Computed values

Task: estimate the r²SCAN result for Ga2Ru2La7 (No. 44).
Answer: energy above hull (E_hull) 65 meV per atom, cohesive energy 4.55 eV/atom, total DOS at the Fermi energy 0.60 per eV per atom, bare electronic specific heat coefficient γ 15.5 mJ/(mol K²) and density 6.87 g/cm³

Task: estimate the PBEsol+DMFT result for W3NiB4 (No. 8) (+5.4% shear strain between [100] and [010]).
Answer: Sommerfeld parameter γ 6.784 mJ/(mol K²)

Task: estimate the r²SCAN result for RuCoMn2 (No. 123).
Answer: energy above hull (E_hull) 34 meV per atom, cohesive energy 4.51 eV/atom, total DOS at the Fermi energy 0.58 per eV per atom, bare electronic specific heat coefficient γ 5.48 mJ/(mol K²) and density 8.94 g/cm³

Q: What does r²SCAN give for ZnGdPO (No. 166)?
A: The phonon contribution to the entropy (T = 50 K) is 9.6 J/(mol K), the phonon contribution to the entropy (T = 100 K) is 33.2 J/(mol K), the phonon contribution to the entropy (T = 200 K) is 77.6 J/(mol K), the phonon contribution to the entropy (T = 298 K) is 110.8 J/(mol K), the phonon contribution to the entropy (T = 600 K) is 175.6 J/(mol K) and the phonon contribution to the entropy (T = 1000 K) is 225.6 J/(mol K).

Task: estimate the PBEsol+DMFT result for AlFe2Ge (No. 225).
Answer: Sommerfeld parameter γ 13.812 mJ/(mol K²)

Task: estimate the PBEsol+DMFT result for VTiS4 (No. 10) (on the lattice of HfVS4).
Answer: Sommerfeld parameter γ 30.108 mJ/(mol K²)

Task: estimate the r²SCAN result for LiPrGe (P-62m).
Answer: energy above hull (E_hull) 0.0 meV per atom, total DOS at the Fermi energy 0.02 per eV per atom, bare electronic specific heat coefficient γ 0.15 mJ/(mol K²) and density 5.32 g/cm³

Task: estimate the r2SCAN+DMFT at 600 K with a fixed double counting result for NiTiP (No. 62).
Answer: magnetic-ion contribution to the states at the poorer edge of the DMFT gap (0 if there is no gap or a wide band sets it) 0.00 % and electronic heat capacity coefficient by DMFT 4.83 mJ/(mol K²)

Q: What does r²SCAN give for Al2AgY (No. 63)?
A: The energy above hull (E_hull) is 48 meV per atom, the cohesive energy is 3.97 eV/atom, the total DOS at the Fermi energy is 0.39 per eV per atom, the bare electronic specific heat coefficient γ is 3.72 mJ/(mol K²) and the density is 5.28 g/cm³.

Task: estimate the r2SCAN+U result for Ti2MnZnO6 (No. 146).
Answer: isochoric heat capacity CV at T = 50 K 21 J/(mol K), isochoric heat capacity CV at T = 100 K 71 J/(mol K), isochoric heat capacity CV at T = 200 K 150 J/(mol K), isochoric heat capacity CV at T = 298 K 191 J/(mol K), isochoric heat capacity CV at T = 600 K 232 J/(mol K) and isochoric heat capacity CV at T = 1000 K 243 J/(mol K)

Task: estimate the r²SCAN result for Co9TbSi4 (No. 140).
Answer: energy above hull (E_hull) 7 meV per atom, total DOS at the Fermi energy 0.34 per eV per atom, bare electronic specific heat coefficient γ 11.1 mJ/(mol K²), density 7.89 g/cm³ and total moment (4f moments not included) 10.05 μB per formula unit

Q: What does r²SCAN give for ZnCu3Hf (No. 11)?
A: The energy above hull (E_hull) is 44 meV per atom, the cohesive energy is 4.05 eV/atom, the total DOS at the Fermi energy is 0.42 per eV per atom, the bare electronic specific heat coefficient γ is 4.95 mJ/(mol K²), the density is 10.34 g/cm³ and the ΔEf with SOC is -0.143 eV/atom.

Task: estimate the r²SCAN result for Ga5Co4Mg (No. 123).
Answer: energy above hull (E_hull) 61 meV per atom, cohesive energy 3.62 eV/atom, total DOS at the Fermi energy 0.38 per eV per atom, bare electronic specific heat coefficient γ 9.0 mJ/(mol K²) and density 7.83 g/cm³

Task: estimate the first-order quasi-harmonic phonons in HSE06 (with r2SCAN's k-mesh correction) result for Zn3Pt (No. 139).
Answer: coefficient of linear thermal expansion αL at 300 K, averaged over directions (HSE06 hybrid functional) 15.8 ppm/°C, mean αL (HSE06, 300–1000 K) 16.3 ppm/°C, average Grüneisen parameter at 300 K (HSE06) 2.27, (∂P/∂T)_V at 300 K (HSE06) 6.35 MPa/K, B_Reuss at 300 K from HSE06 127.6 GPa and heat capacity at constant pressure at 300 K by HSE06 99.6 J/(mol K)

Q: What does PBEsol+DMFT give for Pt2Co3Mo3 (No. 25)?
A: The Sommerfeld parameter γ is 71.056 mJ/(mol K²).

Q: What does r²SCAN give for hcp Rh (No. 194)?
A: The energy above hull (E_hull) is 46 meV per atom, the cohesive energy is 5.39 eV/atom, the total DOS at the Fermi energy is 1.57 per eV per atom, the bare electronic specific heat coefficient γ is 3.70 mJ/(mol K²) and the density is 12.42 g/cm³.
Experiment gives Rh (Fm-3m) a cohesive energy of 138 kcal/mol, or 5.98 eV per atom (298 K). Experiment gives Rh (fcc, Fm-3m) a Sommerfeld coefficient of 4.7 mJ/(mol K²) and a density of 12.5 g/cm³ (298 K).